DFT (r2SCAN) predicts that Ga2Sr2Zn3 (space group C2/m, No. 12) has a unit cell volume (14 atoms) of 338.0 Å³. r²SCAN+D3(BJ) predicts that silicon tetrabromide (space group I-42m, No. 121) has a unit cell volume of 340.3 Å³ and a number of formula units Z of 2. DFT (r2SCAN) predicts that Lu2OF4 (space group Pmc21) has a unit cell volume (28 atoms) of 345.0 Å³ and a volume per atom of 12.32 Å³. DFT (r2SCAN) predicts that CCo2Mn (space group Cmcm, No. 63) has a unit cell volume (Z = 4) of 168.8 Å³. DFT (r2SCAN) predicts that AuPd2Y7 (space group Cmc2_1, No. 36) has a unit cell volume (Z = 4) of 1102 Å³ and a volume per atom of 27.54 Å³. BLYP gives Mn3Nb2Sn (space group R-3m, No. 166) a unit cell volume (hexagonal axes) of 284.7 Å³ and a number of formula units Z of 3. DFT-PBEsol gives Al2GeMgN4 (space group I-4, No. 82) a unit cell volume (16 atoms) of 177.0 Å³. PET-OMat-S (machine-learned potential) gives MoNTi (space group I-4m2, No. 119) a unit cell volume of 148.3 Å³ and a number of atoms in the cell of 12. r²SCAN+U gives Cu2NiO5Si (space group C2/m, No. 12) a unit cell volume of 405.7 Å³ and a number of formula units Z of 4. r²SCAN+rVV10 gives Pd2SnBi2 (space group P21/m) a unit cell volume of 1809 Å³ and a number of formula units Z of 16. DFT (r2SCAN) predicts that InGa5P4As2 (space group Cm) has a unit cell volume of 526.8 Å³ and a number of formula units Z of 2. hybrid DFT (HSE06) gives AlPbTi6 (space group P-3m1, No. 164) a unit cell volume (Z = 2) of 277.6 Å³ and a volume per atom of 17.35 Å³. DFT (r2SCAN) predicts that C2Hf4N3Zr (space group C2/m, No. 12) has a unit cell volume (20 atoms) of 241.5 Å³. PET-OMAD-S (machine-learned potential) gives Cs3Nb2S11 (space group C2/c, No. 15) a unit cell volume (128 atoms) of 3813 Å³. DFT (r2SCAN) predicts that AsMg3N (space group P4/mbm, No. 127) has a unit cell volume of 148.7 Å³ and a number of atoms in the cell of 10. PET-OMat-S (machine-learned potential) predicts that Li2MgS6Y3 (space group C2/m, No. 12) has a unit cell volume of 477.7 Å³ and a number of formula units Z of 2. r²SCAN+U gives F8SrTl2U (space group Pmmm, No. 47) a unit cell volume of 217.2 Å³ and a number of formula units Z of 1. DFT (r2SCAN) gives Mg3IrSn3 (space group P63/mmc) a unit cell volume of 298.5 Å³ and a number of formula units Z of 2. optPBE-vdW predicts that AgCu10Pt (space group I4/mmm, No. 139) has a unit cell volume (Z = 2) of 312.3 Å³. DFT-PBE predicts that MoB2 (space group P63/mmc) has a unit cell volume (6 atoms) of 57.44 Å³. PET-OMat-S (machine-learned potential) gives AgAl3Cu2In (space group Amm2, No. 38) a unit cell volume (28 atoms) of 458.4 Å³. PET-OMat-S (machine-learned potential) gives κ-AlCFe3 a unit cell volume (Z = 1) of 52.10 Å³ and a volume per atom of 10.42 Å³. HSE06+D3 gives bismuth bromide (space group R-3, No. 148) a unit cell volume (hexagonal axes) of 897.2 Å³ and a number of atoms in the cell of 24. hybrid DFT (HSE06) gives Al2GaInP4 (space group I-4, No. 82) a unit cell volume of 346.4 Å³, a number of atoms in the cell of 16 and a volume per atom of 21.65 Å³.